ZnPdPtCo (Pmm2, #25) by DFT (PBE) -> volume of the conventional unit cell 56.16 Å³, number of atoms in the cell 4, volume per atom 14.04 Å³
MnAc₃Si₅ (P6̄2m, #189) by r2SCAN meta-GGA -> volume of the unit cell 214.2 Å³, number of atoms in the cell 9, volume per atom 23.80 Å³
MnRbO₂ (Cmcm, #63) by r2SCAN+U+rVV10 -> volume of the unit cell 223.4 Å³, number of formula units Z 4, volume per atom 13.96 Å³
YMg (P6̄m2, #187) by revPBE -> cell volume (6 atoms) 176.1 Å³, volume per atom 29.35 Å³
Ba₅Sb₂OSe (P4/mmm, #123) by DFT (PBEsol) -> unit cell volume 322.2 Å³, number of atoms in the cell 9
CSi₃ (P4̄m2, #115) by DFT (PBE) -> cell volume 59.48 Å³, number of formula units Z 1
ReBa₃O₆ (I4/m, #87) by DFT (PBEsol) -> volume of the conventional unit cell (Z = 2) 326.8 Å³, volume per atom 16.34 Å³
monoclinic In₂Ge₂O₇ by DFT (PBEsol) -> conventional cell volume 287.7 Å³, number of formula units Z 2, volume per atom 13.08 Å³
CoCs₃Br₅ (I4/mcm, #140) by DFT (PBEsol) -> cell volume V (Z = 4) 1351 Å³
Ni₄Ti₂P₃ (Pnma, #62) by r2SCAN+rVV10 -> volume of the conventional unit cell (36 atoms) 423.4 Å³
monoclinic AlNbO4 (C2/m) by MACE-MPA-0 (machine-learned potential) -> volume of the conventional unit cell 295.4 Å³, number of formula units Z 4
Al2S3 (Cc) by r2SCAN meta-GGA -> unit cell volume (20 atoms) 438.2 Å³
PdNi₄Co (P4/mmm, #123) by DFT (PBEsol) -> unit cell volume (6 atoms) 67.00 Å³, volume per atom 11.17 Å³
MgAg₂SiO₄ (I4̄, #82) by PET-MAD-S 1.6 (machine-learned potential) -> unit-cell volume 208.5 Å³, number of formula units Z 2, volume per atom 13.03 Å³
AlGa₂AsSb₂ (P3m1, #156) by DFT (PBEsol) -> cell volume 160.7 Å³, number of atoms in the cell 6
XeF₂ (I4/mmm, #139) by DFT-LDA -> unit cell volume 110.4 Å³, number of atoms in the cell 6